DFT results

Q: What does PBEsol give for antifluorite lithium oxide?
A: The cell volume V (12 atoms) is 95.77 Å³.

Task: estimate the PET-OMat-S (machine-learned potential) result for Er1 Ni1 Sb1 (F-43m).
Answer: volume of the conventional unit cell (12 atoms) 251.1 Å³

Q: What does PBEsol give for C2 Nb1 Ti1 (Pmm2)?
A: The unit cell volume (Z = 1) is 43.92 Å³ and the volume per atom is 10.98 Å³.

Task: estimate the r2SCAN+rVV10 result for inverse perovskite LiSrH3 (Pm-3m).
Answer: unit cell volume (Z = 1) 54.05 Å³

Task: estimate the r2SCAN result for C3 O1 S1 Ti6 (C2).
Answer: unit cell volume 263.3 Å³ and number of formula units Z 2

Q: What does r2SCAN give for CaFe4As12 (Im-3)?
A: The unit cell volume (34 atoms) is 574.6 Å³ and the volume per atom is 16.90 Å³.

Task: estimate the MACE-MPA-0+D3(BJ) (machine-learned potential) result for In3GaSe4 (P3m1).
Answer: unit cell volume 231.6 Å³, number of formula units Z 1 and volume per atom 28.95 Å³

Task: estimate the r2SCAN result for Cd1 Mg1 Pd2 (P4/mmm).
Answer: conventional cell volume 65.08 Å³ and number of formula units Z 1

Task: estimate the r2SCAN+U result for Fe2 Li2 Mn3 O10 (Cm).
Answer: conventional cell volume 317.2 Å³ and number of formula units Z 2

Task: estimate the r2SCAN result for Co2 Fe1 Pt6 (C2/m).
Answer: volume of the conventional unit cell (18 atoms) 256.3 Å³ and volume per atom 14.24 Å³

Task: estimate the RPBE result for ferroelectric LiTaO3 (R3c).
Answer: cell volume (hexagonal axes) 335.1 Å³ and number of atoms in the cell 30

Task: estimate the SevenNet-l3i5 (machine-learned potential) result for La1 Mn2 Si2 (I4/mmm).
Answer: cell volume (10 atoms) 171.4 Å³